First-principles data

* GaCo2Lu6 (space group Immm, no. 71): DFT (r2SCAN) dNN(Co–Co) 2.20 angstrom, Lu–Co nearest-neighbor distance 2.65 angstrom, Lu–Ga nearest-neighbor distance 2.93 angstrom
* SnCuAgTe3(101) (space group P21/m, no. 11): r2SCAN+rVV10 (remark: perhaps lowered by a distortion) surface energy 0.42 J/m²
* MoGdO4Cl (space group C2/m, no. 12), at 300 K: DFT (r2SCAN) Λ_median of heat-carrying phonons 15 nm, median group speed of heat-conducting phonon modes 2.6 km/s, median relaxation time of heat-carrying phonons 4.8 ps
* MnSrBaSe3 (space group Pnma, no. 62): r2SCAN+rVV10 shifted to the HSE06 gap calculated absorption onset relative to the band gap 0.49 eV, threshold energy for direct absorption of 10 per micrometer 3.47 eV, direct optical absorption coefficient α at λ = 589 nm 0.00 per μm, ideal solar cell efficiency η (thickness L = 0.5 μm, direct absorption) 4.2 %
* WNb6Ta (space group Amm2, no. 38): DFT (r2SCAN) V/N 17.7 Å³ per atom
* Sn5RhCa (space group P4/mmm, no. 123): hybrid DFT (HSE06) V/N 24.2 Å³ per atom
* amorphous Ge13Se57S30: DFT (r2SCAN) (remark: a learned potential made the glass) static dielectric constant 7.567
* LiBH4 (space group Ama2): DFT (r2SCAN) distance to the convex hull 20 meV/atom, cohesive energy Ec 3.20 eV per atom, density 0.72 g/cm^3; vs lab value: LiBH4 (orthorhombic, Pnma): density 0.66 g/cm³
* Mo2Ag2O7 (space group P-1, no. 2), p-type transport: HSE06+SOC max. power factor/τ (T = 300 K) 8.1 ×10¹⁰ W/(m K² s), max. power factor/τ (T = 600 K) 14 ×10¹⁰ W/(m K² s), max. power factor/τ (T = 900 K) 17 ×10¹⁰ W/(m K² s)
* SnPd2 (space group P63/mmc, no. 194): r2SCAN-L formation energy -0.46 eV per atom
* C13H11ClF3NO2 (space group P-1, no. 2): r2SCAN+rVV10 shifted to the HSE06 gap refractive index extrapolated to infinite wavelength 1.73, optical permittivity ε_opt 2.99, index of refraction at 589 nm 1.77, birefringence in the long-wavelength limit 0.212, optical anisotropy Δn (589 nm) 0.259, Abbe number 21
* Ti2MnNiGe2 (space group Pmn21), (120) surface: r2SCAN+rVV10 surface energy 1.89 J/m²